First-principles data

AgCs2H6Rh (P-3m1) / PET-OMAD-S (machine-learned potential) / unit cell volume (10 atoms): 172.6 Å³
Pb2SSe (Pmm2) / DFT (LDA) / cell volume V: 103.4 Å³ / number of formula units Z: 1
Ho2NdRb3Te6 (C2/m) / r2SCAN+rVV10 / unit-cell volume (24 atoms): 891.6 Å³ / volume per atom: 37.15 Å³
TaNb2Hg6In3 (Cmmm) / PET-OMAD-S (machine-learned potential) / unit-cell volume (Z = 2): 522.6 Å³
bcc potassium metal / rev-vdW-DF2 / unit cell volume: 147.2 Å³ / number of atoms in the cell: 2 / volume per atom: 73.59 Å³
CuLi2O2Rb (I4mm) / AM05 / conventional cell volume (12 atoms): 167.3 Å³
Er2Mn8Nd5Si10 (Cmmm) / DFT-PBE / volume of the conventional unit cell (Z = 2): 905.0 Å³ / volume per atom: 18.10 Å³
BaGe7P12 (R-3) / DFT-PBEsol / cell volume V (hexagonal axes, Z = 3): 1271 Å³
brookite TiO2 (Pbca) / DFT-PBEsol / conventional cell volume: 255.7 Å³ / number of atoms in the cell: 24 / volume per atom: 10.65 Å³
Al6BInN8 (P3m1) / DFT-r2SCAN / cell volume: 167.7 Å³ / number of formula units Z: 1
B2Cl3I3 (P-6) / rev-vdW-DF2 / volume of the unit cell: 279.0 Å³ / number of formula units Z: 1
Ag4GaMn2Si (R-3m) / DFT-PBE / volume of the conventional unit cell (hexagonal axes, 24 atoms): 393.9 Å³